Co4PdCu (P-6), on the lattice of Co4NiCu
functional: PBEsol+DMFT
Sommerfeld parameter γ: 121.26 mJ/(mol K²)